Computed values

Formula & Symmetry & System & Method & Remark & Result \\
\hline
Zr6RuSe2 & P-62m & - & r²SCAN & - & states at the Fermi level per eV per atom of its element (Zr 4d) 0.82; states at the Fermi level per eV per atom of its element (Ru 4d) 0.48; states at the Fermi level per eV per atom of its element (Se 4p) 0.052 \\
tetragonal AgMnZn2 & P4/mmm & - & r²SCAN & - & log moment slope with log volume 0.46; hydrostatic bulk modulus 101 GPa \\
tetragonal Ba3Sn2 & P4_32_12 & - & r²SCAN & - & elastic constant (C11) 48.5 GPa; elastic constant (C12) 14.5 GPa; elastic constant (C13) 17.5 GPa; elastic constant (C33) 55.2 GPa; elastic constant (C44) 19.9 GPa; elastic constant (C66) 9.6 GPa \\
tantalum yttrium lanthanum oxide glass (Ta0.59Y0.22La0.19O2.09) & - & - & r²SCAN+rVV10 & a learned potential made the glass; this method failed its lab check; its conductivities tend to be low & Allen-Feldman thermal conductivity (100 K) 0.376 W/(m K); Allen-Feldman thermal conductivity (150 K) 0.500 W/(m K); Allen-Feldman thermal conductivity (200 K) 0.590 W/(m K); Allen-Feldman thermal conductivity (250 K) 0.655 W/(m K); Allen-Feldman thermal conductivity (400 K) 0.762 W/(m K); Allen-Feldman thermal conductivity (500 K) 0.796 W/(m K) \\
LaSc4Ga5 & P4/mmm & - & r²SCAN & - & shear modulus 36.3 GPa; Young's modulus 94.0 GPa; Poisson ratio 0.30; density 5.51 g/cm³; hydrostatic bulk modulus 76.5 GPa; universal anisotropy index 3.8 \\
monoclinic Ag3Ba4Te & Pm & - & r²SCAN & - & electrons per atom (filled shells, Te 5p) 5.4; band centre from the Fermi level (filled shells, Te 5p) -3.35 eV \\
tetragonal Ba4GeP4 & P4_2/nmc & - & HSE & - & calculated band gap 0.98 eV \\
C9H11Cd2NO13 & P-1 & (001) surface, ending in H over 2 H (out of H2O), half a plane of H, O (out of H2O), O, HO and Cd, from the bulk band edges & r²SCAN+rVV10 & - & surface ionization energy 6.80 eV \\
monoclinic NaP2Se6V & C2 & - & r²SCAN+rVV10 & - & site moments (V) 1.81 μB \\
tetragonal Al4HfNi2Zn & I4/mmm & - & r²SCAN & - & mean interband ε2 from 800 to 2500 nm 29 \\
MnNi3Ga2 & P-3m1 & -1.5% biaxial strain in the (0001) plane & HSE & - & calculated band gap 0.00 eV \\
hexagonal Al2RuZr6 & P-62m & - & r²SCAN & - & elastic constant (C11) 183 GPa; elastic constant (C12) 82.1 GPa; elastic constant (C13) 73.0 GPa; elastic constant (C33) 175 GPa; elastic constant (C44) 54.3 GPa \\
Ba2MgF6 & I4/mmm & holes & r²SCAN+SOC & The holes are so heavy that they may hop rather than move in bands, which the calculation assumes & Seebeck coefficient at 300 K (doping 1e+18 per cm³) 816 μV/K; Seebeck coefficient at 300 K (doping 1e+19 per cm³) 618 μV/K; Seebeck coefficient at 300 K (doping 1e+20 per cm³) 420 μV/K; Seebeck coefficient at 300 K (doping 1e+21 per cm³) 226 μV/K \\
monoclinic O5V2 & Cc & Vac_V center, site 4a at 0 0.13 0 & r²SCAN with HSE06 band edges & - & transition level above valence band (+3/+2) 1.41 eV; transition level below conduction band (+3/+2) 1.56 eV; transition level above valence band (-1/-5) 2.44 eV; transition level below conduction band (-1/-5) 0.54 eV \\
orthorhombic Ca2O4Zr & Pbam & La_Ca center, in the growth that favours it most & r²SCAN with HSE06 band edges & further charges may be stable & formation energy with Fermi level in mid gap -1.24 eV \\
cubic GeHfNi & F-43m & (110)-oriented surface, 8.2 Å film & GGA-PBEsol & - & surface electron affinity 4.05 eV \\